Computed values

r2SCAN and r2SCAN+rVV10 gives BaGa$_{2}$SiSe$_{6}$ [P1, no. 1] (remark: signs depend on the cell's orientation) an electro-optic coefficient r$_{33}$ of -3.32 pm/V, an electro-optic coefficient r$_{11}$ of -3.18 pm/V, an electro-optic coefficient r$_{22}$ of -2.39 pm/V, an electro-optic coefficient r$_{12}$ of -2.28 pm/V, an electro-optic coefficient r$_{43}$ of 2.06 pm/V and an electro-optic coefficient r$_{61}$ of -1.98 pm/V.
r2SCAN and r2SCAN+rVV10 gives Cu$_{2}$WTe$_{4}$ [I$\bar{4}$2m, no. 121] (remark: signs depend on the cell's orientation) an electro-optic coefficient r$_{41}$ of -4.28 pm/V and an electro-optic coefficient r$_{63}$ of -3.39 pm/V.
r2SCAN meta-GGA gives CaB$_{5}$O$_{7}$F$_{3}$ [Cmc2$_{1}$, no. 36] (remark: signs depend on the cell's orientation) an electro-optic coefficient r$_{51}$ of 1.43 pm/V, an electro-optic coefficient r$_{13}$ of 1.20 pm/V, an electro-optic coefficient r$_{33}$ of -0.74 pm/V, an electro-optic coefficient r$_{42}$ of -0.33 pm/V and an electro-optic coefficient r$_{23}$ of -0.08 pm/V.
r2SCAN meta-GGA predicts that MgCdS2 [R3m] (remark: signs depend on the cell's orientation) has an electro-optic coefficient r$_{22}$ of -1.57 pm/V, an electro-optic coefficient r$_{33}$ of 1.35 pm/V, an electro-optic coefficient r$_{13}$ of -1.03 pm/V and an electro-optic coefficient r$_{51}$ of -0.94 pm/V.
r2SCAN and r2SCAN+rVV10 predicts that Ga$_{3}$AsSe$_{3}$ [Cm, no. 8] (remark: signs depend on the cell's orientation) has an electro-optic coefficient r$_{51}$ of -1.07 pm/V, an electro-optic coefficient r$_{13}$ of -0.75 pm/V, an electro-optic coefficient r$_{62}$ of 0.62 pm/V and an electro-optic coefficient r$_{33}$ of -0.46 pm/V.
r2SCAN and r2SCAN+rVV10 gives MgGaAlTe$_{3}$Se [P1, no. 1] (remark: signs depend on the cell's orientation) an electro-optic coefficient r$_{42}$ of -0.47 pm/V, an electro-optic coefficient r$_{32}$ of -0.33 pm/V, an electro-optic coefficient r$_{61}$ of 0.32 pm/V, an electro-optic coefficient r$_{62}$ of -0.27 pm/V, an electro-optic coefficient r$_{21}$ of -0.23 pm/V and an electro-optic coefficient r$_{33}$ of 0.03 pm/V.
r2SCAN meta-GGA gives LaY$_{3}$Sc$_{4}$O$_{12}$ [Pm, no. 6] (remark: signs depend on the cell's orientation) an electro-optic coefficient r$_{42}$ of -0.49 pm/V, an electro-optic coefficient r$_{23}$ of 0.48 pm/V, an electro-optic coefficient r$_{62}$ of 0.41 pm/V, an electro-optic coefficient r$_{21}$ of -0.36 pm/V, an electro-optic coefficient r$_{33}$ of -0.35 pm/V and an electro-optic coefficient r$_{13}$ of 0.28 pm/V.
r2SCAN and r2SCAN+rVV10 predicts that ZnIn$_{2}$SeS$_{3}$ [P1, no. 1] (remark: signs depend on the cell's orientation) has an electro-optic coefficient r$_{42}$ of 0.08 pm/V, an electro-optic coefficient r$_{31}$ of 0.07 pm/V, an electro-optic coefficient r$_{12}$ of -0.05 pm/V, an electro-optic coefficient r$_{33}$ of 0.03 pm/V, an electro-optic coefficient r$_{53}$ of -0.02 pm/V and an electro-optic coefficient r$_{51}$ of 0.01 pm/V.
r2SCAN meta-GGA gives ordered In$_{0.5}$Al$_{0.5}$N [Pna2$_{1}$, no. 33] (remark: signs depend on the cell's orientation) an electro-optic coefficient r$_{33}$ of 1.52 pm/V, an electro-optic coefficient r$_{13}$ of -1.04 pm/V, an electro-optic coefficient r$_{51}$ of -0.68 pm/V, an electro-optic coefficient r$_{23}$ of -0.55 pm/V and an electro-optic coefficient r$_{42}$ of -0.20 pm/V.
r2SCAN and r2SCAN+rVV10 gives CdS [R3m, no. 160] (remark: signs depend on the cell's orientation) an electro-optic coefficient r$_{33}$ of -3.31 pm/V, an electro-optic coefficient r$_{13}$ of 1.70 pm/V, an electro-optic coefficient r$_{51}$ of 1.67 pm/V and an electro-optic coefficient r$_{22}$ of 1.30 pm/V.
r2SCAN meta-GGA gives Nb$_{12}$MoO$_{33}$ [P1, no. 1] (remark: signs depend on the cell's orientation) an electro-optic coefficient r$_{63}$ of 0.11 pm/V, an electro-optic coefficient r$_{52}$ of 0.08 pm/V, an electro-optic coefficient r$_{61}$ of 0.05 pm/V, an electro-optic coefficient r$_{12}$ of 0.03 pm/V, an electro-optic coefficient r$_{42}$ of 0.02 pm/V and an electro-optic coefficient r$_{32}$ of -0.02 pm/V.
r2SCAN and r2SCAN+rVV10 predicts that AgAlSnTe4 [I-4] (remark: signs depend on the cell's orientation) has an electro-optic coefficient r$_{41}$ of -8.81 pm/V, an electro-optic coefficient r$_{63}$ of -7.81 pm/V, an electro-optic coefficient r$_{51}$ of 3.09 pm/V and an electro-optic coefficient r$_{13}$ of 2.04 pm/V.
r2SCAN meta-GGA gives Ba2ZrTiN4 [P4mm] (remark: signs depend on the cell's orientation) an electro-optic coefficient r$_{51}$ of 2.65 pm/V, an electro-optic coefficient r$_{13}$ of 2.27 pm/V and an electro-optic coefficient r$_{33}$ of 1.80 pm/V.
r2SCAN meta-GGA gives kesterite-type copper zinc germanium sulfide (remark: signs depend on the cell's orientation) an electro-optic coefficient r$_{41}$ of 2.88 pm/V, an electro-optic coefficient r$_{63}$ of 2.73 pm/V, an electro-optic coefficient r$_{51}$ of 1.71 pm/V and an electro-optic coefficient r$_{13}$ of 1.35 pm/V.
r2SCAN meta-GGA predicts that Zn8Se7S [F-43m] (remark: signs depend on the cell's orientation) has an electro-optic coefficient r$_{41}$ of 2.37 pm/V.
r2SCAN meta-GGA gives Ca$_{4}$Al$_{6}$O$_{12}$(SO$_{4}$) [I$\bar{4}$, no. 82] (remark: signs depend on the cell's orientation) an electro-optic coefficient r$_{63}$ of 0.78 pm/V, an electro-optic coefficient r$_{41}$ of 0.72 pm/V, an electro-optic coefficient r$_{13}$ of -0.53 pm/V and an electro-optic coefficient r$_{51}$ of -0.17 pm/V.
r2SCAN meta-GGA gives YZrF7 [P21] (remark: signs depend on the cell's orientation) an electro-optic coefficient r$_{22}$ of 0.60 pm/V, an electro-optic coefficient r$_{12}$ of -0.23 pm/V, an electro-optic coefficient r$_{32}$ of 0.22 pm/V, an electro-optic coefficient r$_{43}$ of 0.10 pm/V, an electro-optic coefficient r$_{52}$ of 0.09 pm/V and an electro-optic coefficient r$_{41}$ of -0.05 pm/V.
r2SCAN meta-GGA predicts that LaAl$_{3}$(BO$_{3}$)$_{4}$ [R32, no. 155] (remark: signs depend on the cell's orientation) has an electro-optic coefficient r$_{11}$ of -1.14 pm/V and an electro-optic coefficient r$_{41}$ of 0.03 pm/V.
r2SCAN and r2SCAN+rVV10 gives Ba$_{2}$ZnHfS$_{5}$ [Cmc2$_{1}$, no. 36] (remark: signs depend on the cell's orientation) an electro-optic coefficient r$_{51}$ of 1.59 pm/V, an electro-optic coefficient r$_{13}$ of 1.17 pm/V, an electro-optic coefficient r$_{33}$ of -0.60 pm/V, an electro-optic coefficient r$_{23}$ of -0.38 pm/V and an electro-optic coefficient r$_{42}$ of 0.19 pm/V.
r2SCAN and r2SCAN+rVV10 gives CdSe [R3m, no. 160] (remark: signs depend on the cell's orientation) an electro-optic coefficient r$_{33}$ of -4.20 pm/V, an electro-optic coefficient r$_{13}$ of 2.03 pm/V, an electro-optic coefficient r$_{51}$ of 1.99 pm/V and an electro-optic coefficient r$_{22}$ of -1.10 pm/V.
r2SCAN and r2SCAN+rVV10 predicts that CuMgInTe3 [Cm] (remark: signs depend on the cell's orientation) has an electro-optic coefficient r$_{23}$ of -5.84 pm/V, an electro-optic coefficient r$_{42}$ of -5.67 pm/V, an electro-optic coefficient r$_{11}$ of -4.69 pm/V, an electro-optic coefficient r$_{21}$ of 4.63 pm/V, an electro-optic coefficient r$_{62}$ of 4.57 pm/V and an electro-optic coefficient r$_{31}$ of 3.82 pm/V.
r2SCAN meta-GGA predicts that NaSiBO$_{4}$ [P6$_{3}$, no. 173] (remark: signs depend on the cell's orientation) has an electro-optic coefficient r$_{13}$ of -0.37 pm/V, an electro-optic coefficient r$_{51}$ of -0.16 pm/V, an electro-optic coefficient r$_{41}$ of 0.09 pm/V and an electro-optic coefficient r$_{33}$ of -0.03 pm/V.
r2SCAN meta-GGA predicts that Hf$_{2}$(PO$_{4}$)$_{2}$(SO$_{4}$) [Cc, no. 9] (remark: signs depend on the cell's orientation) has an electro-optic coefficient r$_{42}$ of -0.15 pm/V, an electro-optic coefficient r$_{33}$ of 0.06 pm/V, an electro-optic coefficient r$_{31}$ of 0.03 pm/V and an electro-optic coefficient r$_{21}$ of 0.00 pm/V.
r2SCAN meta-GGA predicts that LaScGe$_{2}$O$_{7}$ [C2, no. 5] (remark: signs depend on the cell's orientation) has an electro-optic coefficient r$_{63}$ of 0.41 pm/V and an electro-optic coefficient r$_{22}$ of -0.39 pm/V.
r2SCAN meta-GGA gives wurtz-kesterite Li$_{2}$ZnSnS$_{4}$ (remark: signs depend on the cell's orientation) an electro-optic coefficient r$_{11}$ of 2.05 pm/V, an electro-optic coefficient r$_{21}$ of -1.08 pm/V, an electro-optic coefficient r$_{62}$ of -1.03 pm/V, an electro-optic coefficient r$_{31}$ of -0.93 pm/V, an electro-optic coefficient r$_{53}$ of -0.87 pm/V and an electro-optic coefficient r$_{42}$ of -0.43 pm/V.
r2SCAN meta-GGA gives Bi4V2O11 [Cm] (remark: signs depend on the cell's orientation) an electro-optic coefficient r$_{33}$ of -6.92 pm/V, an electro-optic coefficient r$_{11}$ of 4.50 pm/V, an electro-optic coefficient r$_{62}$ of 3.48 pm/V, an electro-optic coefficient r$_{23}$ of -2.27 pm/V, an electro-optic coefficient r$_{51}$ of 1.49 pm/V and an electro-optic coefficient r$_{42}$ of -1.29 pm/V.
r2SCAN and r2SCAN+rVV10 gives Cd(OH)Cl [P63mc] (remark: signs depend on the cell's orientation) an electro-optic coefficient r$_{33}$ of -5.78 pm/V, an electro-optic coefficient r$_{51}$ of 0.82 pm/V and an electro-optic coefficient r$_{13}$ of 0.05 pm/V.
r2SCAN and r2SCAN+rVV10 predicts that BaCaZnP$_{2}$ [Cmc2$_{1}$, no. 36] (remark: signs depend on the cell's orientation) has an electro-optic coefficient r$_{33}$ of 3.68 pm/V, an electro-optic coefficient r$_{13}$ of -0.51 pm/V, an electro-optic coefficient r$_{51}$ of -0.38 pm/V, an electro-optic coefficient r$_{42}$ of -0.27 pm/V and an electro-optic coefficient r$_{23}$ of 0.07 pm/V.
r2SCAN and r2SCAN+rVV10 gives MoO$_{3}$ [Pc, no. 7] (remark: signs depend on the cell's orientation) an electro-optic coefficient r$_{62}$ of 10.4 pm/V, an electro-optic coefficient r$_{53}$ of 5.54 pm/V, an electro-optic coefficient r$_{42}$ of 5.51 pm/V, an electro-optic coefficient r$_{11}$ of 4.40 pm/V, an electro-optic coefficient r$_{13}$ of -2.79 pm/V and an electro-optic coefficient r$_{33}$ of 2.69 pm/V.
r2SCAN meta-GGA gives GeTa$_{2}$O$_{6}$ [Cc, no. 9] (remark: signs depend on the cell's orientation) an electro-optic coefficient r$_{53}$ of 5.03 pm/V, an electro-optic coefficient r$_{13}$ of 4.98 pm/V, an electro-optic coefficient r$_{33}$ of 4.78 pm/V, an electro-optic coefficient r$_{11}$ of 4.42 pm/V, an electro-optic coefficient r$_{51}$ of 3.16 pm/V and an electro-optic coefficient r$_{31}$ of 3.04 pm/V.
r2SCAN meta-GGA predicts that ordered RuSb$_{0.5}$As$_{1.5}$ [Pm, no. 6] (remark: signs depend on the cell's orientation) has an electro-optic coefficient r$_{11}$ of -1.20 pm/V, an electro-optic coefficient r$_{23}$ of -0.62 pm/V, an electro-optic coefficient r$_{13}$ of -0.52 pm/V, an electro-optic coefficient r$_{53}$ of 0.38 pm/V, an electro-optic coefficient r$_{33}$ of -0.36 pm/V and an electro-optic coefficient r$_{51}$ of -0.34 pm/V.
r2SCAN and r2SCAN+rVV10 gives Ca$_{2}$Bi$_{10}$O$_{17}$ [P1, no. 1] (remark: signs depend on the cell's orientation) an electro-optic coefficient r$_{11}$ of 2.71 pm/V, an electro-optic coefficient r$_{32}$ of -2.03 pm/V, an electro-optic coefficient r$_{52}$ of -1.76 pm/V, an electro-optic coefficient r$_{62}$ of 0.92 pm/V, an electro-optic coefficient r$_{31}$ of 0.86 pm/V and an electro-optic coefficient r$_{63}$ of -0.74 pm/V.